Ti3Pd3Au2 (P4/mmm) by DFT (r2SCAN) → bulk modulus B 172 GPa
CuNbF6 (No. 225) by r2SCAN+SOC (remark: The undoped crystal's own electrons and holes change the coefficient by 10 μV/K or more up to 10¹⁹ per cm³ at 600 K and up to 10²⁰ at 900 K, and the second set's often at heavier doping and lower temperature too. Those values hang on the gap, and on giving electrons and holes the same relaxation time. r2SCAN usually makes a gap too narrow. HSE06 gives these bands a gap of 1.89 eV) → S (undoped, 300 K) 542 μV/K, S (undoped, 600 K) 399 μV/K, S (undoped, 900 K) 300 μV/K
TiW2O8 (No. 164) by rVV10 → CBM effective mass 0.90 m_e
Nb2W5 (No. 166) by DFT (r2SCAN) → bulk modulus B 274 GPa